formula; space group; functional; remark; result
Ru₆CoSi₇; P4/mmm, #123; DFT (r2SCAN); -; "cell volume 169.3 Å³; number of atoms in the cell 14"
YInGaN₃; I4mm, #107; SevenNet-l3i5 (machine-learned potential); -; cell volume (12 atoms) 155.1 Å³
MgZn2S3; P31m; PET-OMAD-S+D3(BJ) (machine-learned potential); -; "cell volume (12 atoms) 236.7 Å³; volume per atom 19.72 Å³"
LuInO3; P63cm; hybrid DFT (HSE06); -; "cell volume 406.8 Å³; number of formula units Z 6"
Ba₂Rh₃ZnP₄; C222, #21; DFT (r2SCAN); -; "cell volume 402.2 Å³; number of atoms in the cell 20; volume per atom 20.11 Å³"
Cs2Ti2O5; C2/m; HSEsol; -; "cell volume 311.9 Å³; number of atoms in the cell 18; volume per atom 17.33 Å³"
Sc₆Ru₄CuAu; I4/mmm, #139; SevenNet-0 (machine-learned potential); -; "cell volume (24 atoms) 417.2 Å³; volume per atom 17.39 Å³"
S; I4/mmm, #139; r²SCAN+D3(BJ); -; "cell volume (4 atoms) 89.15 Å³; volume per atom 22.29 Å³"
CF₅NS₂; P1̄, #2; r²SCAN+D3(BJ); doubtful: two programs disagree under rev-vdW-DF2; cell volume (18 atoms) 257.0 Å³
Ag; -; DFT (PBEsol); -; "cell volume (4 atoms) 66.47 Å³; volume per atom 16.62 Å³"
Bi₄O₇; P1̄, #2; DFT (r2SCAN); -; "cell volume 344.3 Å³; number of formula units Z 2"
TiNbN2; I41/amd; DFT (r2SCAN); -; "cell volume (Z = 4) 162.2 Å³; volume per atom 10.14 Å³"
Ag₃Au₅Sn₈; C2/m, #12; DFT (r2SCAN); -; "cell volume (Z = 2) 737.8 Å³; volume per atom 23.06 Å³"
MgIr₂Ge; Fm3̄m, #225; DFT (r2SCAN); -; cell volume (Z = 4) 225.8 Å³
RbNa₂YI₆; R3, #146; r²SCAN+rVV10; -; cell volume (hexagonal axes, Z = 3) 1242 Å³
Y3ZnAlIn; I4/mmm; SG4; -; cell volume (24 atoms) 563.0 Å³
CsNbCl₆; R3̄m, #166; DFT (r2SCAN); -; cell volume (hexagonal axes, Z = 3) 773.4 Å³
MoSi2-type Hf2Cu; I4/mmm; vdW-DF-C09; -; "cell volume (Z = 2) 108.2 Å³; volume per atom 18.03 Å³"
Ra₄P₂S; I4̄2d, #122; r²SCAN+rVV10; -; "cell volume 995.4 Å³; number of formula units Z 4; volume per atom 35.55 Å³"
CuMgNiCoSe₄; P3m1, #156; r²SCAN+rVV10; -; "cell volume 1528 Å³; number of atoms in the cell 80; volume per atom 19.10 Å³"
BaCo2O3; Cmc21; r²SCAN+U; -; cell volume (24 atoms) 360.0 Å³
PtCoCu₂Al₆; P3m1, #156; EAM (force field); -; "cell volume (10 atoms) 158.3 Å³; volume per atom 15.83 Å³"
NbP₄S₁₀Cl₅; P1̄, #2; r²SCAN+rVV10; -; cell volume (Z = 2) 991.2 Å³
Hf₃ZrSe₈; R3̄m, #166; r²SCAN+D3(BJ); -; "cell volume (hexagonal axes) 929.6 Å³; number of formula units Z 3"